When ZrSn2S3Se3 (P3m1) is calculated with rVV10, the cell volume (Z = 1) is 226.9 Å³ and the volume per atom is 25.21 Å³.
When InBiTa2O8 (I-4) is calculated with HSE06, the volume of the conventional unit cell (Z = 2) is 297.2 Å³.
We ran MACE-MPA-0 (machine-learned potential) on Hf2VN3 (P2/m) and found that its conventional cell volume is 131.1 Å³ and its number of atoms in the cell is 12.
When rock-salt lanthanum nitride is calculated with r2SCAN+rVV10, the cell volume is 148.0 Å³, the number of formula units Z is 4 and the volume per atom is 18.50 Å³.
We ran SOGGA on LaIrRhO6 (P312) (remark: not the ground state) and found that its cell volume V (9 atoms) is 118.8 Å³ and its volume per atom is 13.20 Å³.
When CoAl2SO8 (Cmmm) is calculated with r2SCAN, the cell volume is 201.8 Å³ and the number of atoms in the cell is 24.
We ran r2SCAN+U on La2ZnVO6 (P2_1/c) and found that its unit-cell volume is 243.0 Å³, its number of formula units Z is 2 and its volume per atom is 12.15 Å³.
We ran MACE-MPA-0 (machine-learned potential) on V3Ir5 (Amm2) and found that its volume of the unit cell (16 atoms) is 223.7 Å³.
We ran MACE-MPA-0 (machine-learned potential) on YAlSi2O7 (C2) and found that its cell volume V (22 atoms) is 248.3 Å³.
We ran PBEsol on Co3PtCu3 (Imm2) and found that its unit cell volume (Z = 2) is 162.0 Å³.
When ordered Cs0.5Na0.5LiSe (P4mm) is calculated with mBEEF, the unit cell volume is 160.1 Å³ and the number of atoms in the cell is 6.
We ran EAM (force field) on Ta2Mo2Co11Ni (Amm2) and found that its unit cell volume is 387.0 Å³ and its number of atoms in the cell is 32.
When Sc3Ag2RhGe3 (Amm2) is calculated with SevenNet-l3i5 (machine-learned potential), the volume of the unit cell is 325.7 Å³ and the number of formula units Z is 2.
When SrO2 (Cmmm) is calculated with r2SCAN, the cell volume (6 atoms) is 90.90 Å³ and the volume per atom is 15.15 Å³.
We ran PBEsol on Ba2TmCu3O6 (P4/mmm) and found that its unit cell volume is 171.7 Å³ and its number of atoms in the cell is 12.
We ran LDA on Sn4HfGe3N8 (Pm) and found that its unit cell volume is 225.8 Å³ and its number of atoms in the cell is 16.